r2SCANh run on Ra3Si2Te2 (space group P2/c) finished: conventional cell volume (28 atoms) = 1243 Å³
HSE run on Sr6TeS4Se (space group C2/m, #12) finished: conventional cell volume = 713.0 Å³, number of atoms in the cell = 24, volume per atom = 29.71 Å³
r2SCAN+U run on BiCo(PO4)2 (space group P-3m1) finished: conventional cell volume = 148.4 Å³, number of formula units Z = 1
GGA-PBEsol run on KRb3Pd2H4 (space group Amm2) finished: conventional cell volume = 443.8 Å³, number of atoms in the cell = 20, volume per atom = 22.19 Å³
r²SCAN run on actinium lanthanum thallium selenide (AcLaTl2Se4) (space group P2/m, #10) finished: conventional cell volume = 268.0 Å³, number of atoms in the cell = 8
sX-LDA run on Ba2ZnO3 (space group P-3m1) finished: conventional cell volume (6 atoms) = 94.58 Å³
HSE run on RaAs2O6 (space group P-31m, #162) finished: conventional cell volume (Z = 1) = 125.6 Å³
HSE run on antifluorite Be2C finished: conventional cell volume = 79.80 Å³, number of formula units Z = 4